Q: What does r2SCAN give for CoIr3 in I4/mmm, #139?
A: The cell volume (Z = 2) is 108.5 Å³.

Task: estimate the r2SCAN result for Ce2NTe in R-3m, #166.
Answer: cell volume (hexagonal axes, 12 atoms) 284.9 Å³

Q: What does HSE06 give for Ca2Pt2Cd in Immm, #71?
A: The cell volume (10 atoms) is 225.6 Å³.

Q: What does r2SCAN give for La10Si8N3 in P-62m, #189?
A: The cell volume is 502.9 Å³, the number of formula units Z is 1 and the volume per atom is 23.95 Å³.

Task: estimate the r2SCAN result for Sr2Au2Pb in Cmmm, #65.
Answer: cell volume (Z = 2) 286.2 Å³

Task: estimate the r2SCAN result for Zn2SiS2 in Pmn21, #31.
Answer: cell volume (Z = 8) 788.4 Å³ and volume per atom 19.71 Å³

Q: What does r2SCAN+rVV10 give for BeH3BO4 in P1, #1?
A: The cell volume is 58.68 Å³, the number of formula units Z is 1 and the volume per atom is 6.520 Å³.

Q: What does r2SCAN give for Ta3TiC2Ge2 in P3m1, #156?
A: The cell volume (Z = 1) is 111.5 Å³.

Q: What does r2SCANh give for BeW3O7 in P63, #173?
A: The cell volume (22 atoms) is 224.2 Å³.

Task: estimate the HISS result for MgRuGa in Amm2, #38.
Answer: cell volume 174.1 Å³ and number of formula units Z 4

Task: estimate the r2SCAN+rVV10 result for In5As3Se3 in Pmm2, #25.
Answer: cell volume 319.8 Å³, number of atoms in the cell 11 and volume per atom 29.07 Å³

Q: What does r2SCAN give for K2PtAs2 in Cmcm, #63?
A: The cell volume (Z = 4) is 564.4 Å³.